Mn3WB4 (space group Pm, monoclinic)
functional: DFT-r2SCAN
unit-cell volume (Z = 1): 72.48 Å³

TiAlKO4 (space group I-4, tetragonal)
functional: DFT-r2SCAN
unit-cell volume (Z = 2): 242.6 Å³

Ca2FeO3Cl (space group P4/nmm)
functional: DFT-r2SCAN
unit-cell volume (14 atoms): 200.8 Å³

MgKSbBr6 (space group P312, trigonal)
functional: DFT-HSE06
unit-cell volume: 321.5 Å³
number of formula units Z: 1

2H-gallium arsenide
functional: DFT-PBEsol
unit-cell volume (4 atoms): 90.75 Å³

KSb (space group P21/c, monoclinic)
functional: HSE06+D3
unit-cell volume: 560.3 Å³
number of formula units Z: 8
volume per atom: 35.02 Å³

thallium(I) sulfide (space group R3, rhombohedral)
functional: r2SCAN+rVV10
unit-cell volume (hexagonal axes): 2337 Å³
number of formula units Z: 27

Bi3O (space group P63/mcm, hexagonal)
functional: SevenNet-0 (machine-learned potential)
unit-cell volume (Z = 2): 191.9 Å³